Computed values

| Compound | Space group | Case | Theory | Remark | (PF/τ)_max (300 K) [×10¹⁰ W/(m K² s)] | (PF/τ)_max (600 K) [×10¹⁰ W/(m K² s)] | (PF/τ)_max (900 K) [×10¹⁰ W/(m K² s)] |
|---|---|---|---|---|---|---|---|
| cubic carnegieite NaAlSiO₄ | - | free holes | HSE06 + spin-orbit coupling | The holes are so heavy that they may hop rather than move in bands, which the calculation assumes | 11 | 12 | 11 |
| Ba₂HfZrS₆ | Fm3̄m, no. 225 | conduction electrons | HSE06 + spin-orbit coupling | - | 14 | 44 | 74 |
| brownmillerite Sr₂In₂O₅ | - | free holes | HSE06 + spin-orbit coupling | - | 7.5 | 14 | 20 |
| strontium pyroniobate (Sr₂Nb₂O₇) | C2/m, no. 12 | conduction electrons | r2SCAN + spin-orbit coupling | - | 20 | 20 | 18 |
| NaLa2(CO3)3F | P-6m2 | electrons | r2SCAN + spin-orbit coupling | The electrons are so heavy that they may hop rather than move in bands, which the calculation assumes | 3.4 | 3.5 | 3.2 |
| As₂SeS₂ | P2₁/c, no. 14 | conduction electrons | HSE06 + spin-orbit coupling | - | 4.2 | 11 | 17 |
| Cu4TiTe4 | I-42m | electrons | r2SCAN + spin-orbit coupling | The undoped crystal's own electrons and holes change the coefficient by 10 μV/K or more up to 10¹⁹ per cm³ at 900 K, and the second set's often at heavier doping and lower temperature too. Those values hang on the gap, and on giving electrons and holes the same relaxation time. r2SCAN usually makes a gap too narrow. HSE06 gives these bands a gap of 1.47 eV | 10 | 23 | 35 |
| CaHBr | P4/nmm | holes | HSE06 + spin-orbit coupling | - | 9.6 | 33 | 53 |
| MgOs₃B₄ | Cmcm, no. 63 | conduction electrons | HSE06 + spin-orbit coupling | - | 0.010 | 0.21 | 0.32 |
| orthorhombic YF3 | Pnma | holes | r2SCAN + spin-orbit coupling | The holes are so heavy that they may hop rather than move in bands, which the calculation assumes | 15 | 16 | 16 |
| Cd₄Al₆MoO₁₆ | I4̄3m, no. 217 | free holes | r2SCAN + spin-orbit coupling | The holes are so heavy that they may hop rather than move in bands, which the calculation assumes | 9.9 | 10 | 9.1 |
| scheelite-type silver pertechnetate | - | conduction electrons | r2SCAN + spin-orbit coupling | - | 8.7 | 19 | 27 |